First-principles data

## iridium nickel antimonide IrNi2Sb6 (space group P-31m, trigonal)
HISS results
density of states within about 0.4 eV of the Fermi energy: 0.217 states/eV per atom

## V2Al3 intermetallic (space group P-1, triclinic)
HISS results
density of states within about 0.4 eV of the Fermi energy: 0.216 states/eV per atom